First-principles data

crystal & space group & theory & result \\
\hline
chalcopyrite silver indium ditelluride & - & GW (G₀W₀@r2SCAN) & quasiparticle residue at the top of the valence band 0.74; Z(CBM) 0.77 \\
BeAsP & Pna21, No. 33 & HSE06 & average electron effective mass 0.42 m_e \\